Crystal, Space group, System, experiment, Method, Remark, Result
monoclinic Li2Cu2PuSe4, "C2/m, monoclinic", -, -, r2SCAN, -, calculated band gap with spin-orbit coupling 0.10 eV
Na4Zr2Se3S3, Cm, -, -, HSE06, -, calculated smallest direct gap 1.960 eV
tetragonal Ir5GaAl4, "P4/mmm, tetragonal", -, -, HSE06, -, volume 13.4 Å³ per atom
ScLiGa2, R-3m, on the lattice of ScCuGa2, -, HSE06, -, calculated band gap 0.00 eV
cubic NpPtSb, "F-43m, cubic", -, -, r2SCAN, -, energy above hull 0.0 meV/atom; cohesive energy 5.27 eV/atom; density 12.29 g/cm³; formation energy with spin-orbit coupling -1.023 eV/atom
monoclinic BaPbS2, "Pm, monoclinic", -, -, r2SCAN, -, formation energy -1.56 eV per atom
Bi2NiRhO8, P2/m, -, -, r²SCAN+U, -, plasma frequency 0.36 eV; rms Fermi velocity 0.68 ×10⁵ m/s; resistivity times mean free path 295 ×10⁻¹⁶ Ω m²; lowest plasma frequency 0.26 eV; highest plasma frequency 0.46 eV; resistivity times mean free path along best axis 171 ×10⁻¹⁶ Ω m²
cubic Ba2CaAuO6, "Fm-3m, cubic", -, -, r2SCAN, -, nearest neighbours (Au–O) 1.97 Å; nearest neighbours (Ca–O) 2.23 Å; nearest neighbours (Ba–O) 2.98 Å
PbZrO3, R-3c, -, "PbZrO3 (Pbam): refractive index = 2.18 (at 589 nm, middle principal value), electronic permittivity = 4.8", r²SCAN shifted to the HSE06 gap, -, refractive index at long wavelengths 2.38; electronic permittivity 5.65; refractive index at 589 nm 2.47; birefringence at long wavelengths 0.031; birefringence at 589 nm 0.032; Abbe number 20
monoclinic EuB2S4, "P2_1/c, monoclinic", -, -, r2SCAN, -, magnetisation 0.63 T
vacancy-ordered double perovskite Rb2SnBr6, Fm-3m, 119Sn Mössbauer spectrum, -, r²SCAN+rVV10, -, isomer shift against CaSnO3 or SnO2 (Sn) 1.02 mm/s; quadrupole splitting (Sn) 0.00 mm/s
rhombohedral Sc2CI2, "R-3m, rhombohedral", -, -, r²SCAN with spin-orbit coupling, -, inversion energy by r2SCAN (negative if inverted) 1.36 eV
Sr4Ge5Si2, P2/m, -, -, r2SCAN, -, elastic constant (C44) 36.0 GPa; elastic constant (C55) 31.4 GPa; elastic constant (C66) 36.2 GPa; elastic constant (C15) 1.5 GPa; elastic constant (C25) -3.1 GPa; elastic constant (C35) 0.3 GPa
rhombohedral UHIBr, "R3m, rhombohedral", -, -, r²SCAN+rVV10 shifted to the HSE06 gap, -, refractive index at long wavelengths 2.26; electronic permittivity 5.11; refractive index at 589 nm 2.49; birefringence at long wavelengths 0.158; birefringence at 589 nm 0.418; onset of direct absorption at 1 per μm 2.20 eV
monoclinic RbTlNbBr6, "C2/c, monoclinic", -, -, r²SCAN+rVV10 shifted to the HSE06 gap, -, calculated onset above band gap 0.11 eV; onset of direct absorption at 10 per μm 1.51 eV; direct absorption at 589 nm 0.00 per μm; efficiency of an ideal solar cell 0.5 μm thick by direct absorption 14.8 %
cubic Sc12Pd6Bi, "Im-3, cubic", -, -, r2SCAN, -, nearest neighbours (Sc–Pd) 2.49 Å; nearest neighbours (Sc–Bi) 3.25 Å
hexagonal SrAg5, "P6/mmm, hexagonal", -, -, PBEsol, -, lowest optical phonon at the zone centre (negative if imaginary) 50.00 cm⁻¹
triclinic Fe2CrTi3(PO4)6, "P1, triclinic", -, -, r²SCAN+U, -, distance to the next valence band of its spin 1.32 eV; distance to the valence top of the other spin 2.55 eV
monoclinic FeMo2S4, "C2/c, monoclinic", -, -, r2SCAN, -, energy above hull 69 meV/atom; cohesive energy 4.73 eV/atom; density 5.42 g/cm³
NbWS3Se, P3m1, -, -, LDA (VWN), -, density of states within about 0.2 eV of the Fermi level 0.509 states/eV per atom
BiSe2(100) with a TiSe2(0001) overlayer, -, -, -, r²SCAN+rVV10 with HSE06 band edges, this method failed a lab check: a barrier's change between two metals on one substrate, hole barrier 0.234 eV
monoclinic Na3HoTm2S6, "C2/m, monoclinic", -, -, r²SCAN shifted to the HSE06 gap, 4f levels left out, onset of direct absorption at 1 per μm 4.15 eV; calculated onset above band gap 0.89 eV; onset of direct absorption at 10 per μm 4.21 eV; direct absorption at 589 nm 0.00 per μm; efficiency of an ideal solar cell 0.5 μm thick by direct absorption 0.0 %
YbNiSi2, Cmcm, -, -, r2SCAN, -, states at Fermi level with spin-orbit coupling 1.02 per eV per atom
cubic thulium stannate (Tm2Sn2O7), "Fd-3m, cubic", -, -, r2SCAN, -, formation energy -2.88 eV per atom